Calculated properties

LaCo2Si2 in I4/mmm, on the lattice of LaOs2Si2 by PBEsol+DMFT -> Sommerfeld parameter γ 25.720 mJ/(mol K²)
Ba2CaPd3O6 in Fmmm by r²SCAN -> Cv(50 K) 61 J/(mol K), Cv(100 K) 124 J/(mol K), Cv(200 K) 208 J/(mol K), Cv(298 K) 248 J/(mol K), Cv(600 K) 284 J/(mol K), Cv(1000 K) 294 J/(mol K)
FeSi-type RhSn by r²SCAN -> energy above the convex hull 27 meV per atom, crystal binding energy relative to isolated atoms 4.81 eV per atom, density of states at the Fermi energy 0.22 per eV per atom, unrenormalised electronic heat capacity coefficient 1.02 mJ/(mol K²), crystallographic density Dx 10.75 g/cm^3, formation energy per atom including spin-orbit coupling -0.454 eV per atom
CaSc4S6 in Cmcm by r²SCAN -> energy above the convex hull 36 meV per atom, crystal binding energy relative to isolated atoms 5.49 eV per atom, density of states at the Fermi energy 0.38 per eV per atom, unrenormalised electronic heat capacity coefficient 9.8 mJ/(mol K²), crystallographic density Dx 3.17 g/cm^3
MgNiN in #123 by r²SCAN -> energy above the convex hull 69 meV per atom, crystal binding energy relative to isolated atoms 4.16 eV per atom, density of states at the Fermi energy 0.08 per eV per atom, unrenormalised electronic heat capacity coefficient 0.57 mJ/(mol K²), crystallographic density Dx 4.67 g/cm^3
VCoGa₂ in #123 by PBEsol+DMFT -> Sommerfeld parameter γ 7.352 mJ/(mol K²)
BiZn6IO12 in R-3 by first-order quasi-harmonic phonons in HSE06 (with r2SCAN's k-mesh correction) -> HSE06 direction-averaged linear CTE at 300 K 7.7 ppm/°C, mean linear thermal expansion coefficient from 300 to 1000 K calculated with HSE06 9.0 ppm/°C, HSE06 Grüneisen parameter γ at 300 K 1.07, thermal pressure coefficient γV at 300 K calculated with HSE06 2.93 MPa/K, Reuss bulk modulus BR at 300 K (HSE06) 125.8 GPa, constant-pressure heat capacity Cp at 300 K (HSE06) 394 J/(mol K)
Ba₇Pt(BO₃)₆ in #148 by r²SCAN -> Cv(50 K) 141 J/(mol K), Cv(100 K) 291 J/(mol K), Cv(200 K) 458 J/(mol K), Cv(298 K) 554 J/(mol K), Cv(600 K) 694 J/(mol K), Cv(1000 K) 755 J/(mol K)
Sr₂SnS₃F₂ in #62 by r²SCAN -> Cv(50 K) 50.4 J/(mol K), Cv(100 K) 113.6 J/(mol K), Cv(200 K) 166.4 J/(mol K), Cv(298 K) 183.2 J/(mol K), Cv(600 K) 195.2 J/(mol K), Cv(1000 K) 197.6 J/(mol K)
V₄MnAl in #123 by PBEsol+DMFT -> Sommerfeld parameter γ 19.452 mJ/(mol K²)
Bi₂Ge₂Te₅ in #160 by r2SCAN+rVV10 -> Cv(50 K) 129.6 J/(mol K), Cv(100 K) 190.8 J/(mol K), Cv(200 K) 215.1 J/(mol K), Cv(298 K) 220.5 J/(mol K), Cv(600 K) 223.2 J/(mol K), Cv(1000 K) 224.1 J/(mol K)
W3Co4Ag in P3m1 by PBEsol+DMFT -> Sommerfeld parameter γ 66.560 mJ/(mol K²)
ordered LaTe₀.₈S₀.₂ in #139 by r2SCAN+rVV10 -> energy above the convex hull 47 meV per atom, crystal binding energy relative to isolated atoms 5.34 eV per atom, density of states at the Fermi energy 0.58 per eV per atom, unrenormalised electronic heat capacity coefficient 2.74 mJ/(mol K²), crystallographic density Dx 6.40 g/cm^3, formation energy per atom including spin-orbit coupling -1.915 eV per atom
Lu₂RuRh in #225 by r²SCAN -> energy above the convex hull 0.0 meV per atom, crystal binding energy relative to isolated atoms 5.86 eV per atom, density of states at the Fermi energy 0.43 per eV per atom, unrenormalised electronic heat capacity coefficient 4.08 mJ/(mol K²), crystallographic density Dx 12.57 g/cm^3
TiPd2Au in P4/mmm by r²SCAN -> energy above the convex hull 59 meV per atom, crystal binding energy relative to isolated atoms 4.59 eV per atom, density of states at the Fermi energy 0.52 per eV per atom, unrenormalised electronic heat capacity coefficient 4.92 mJ/(mol K²), crystallographic density Dx 12.03 g/cm^3, formation energy per atom including spin-orbit coupling -0.519 eV per atom
La₃Co₂Si₃ in #11 by r²SCAN -> energy above the convex hull 106 meV per atom, crystal binding energy relative to isolated atoms 4.98 eV per atom, density of states at the Fermi energy 0.46 per eV per atom, unrenormalised electronic heat capacity coefficient 8.72 mJ/(mol K²), crystallographic density Dx 6.01 g/cm^3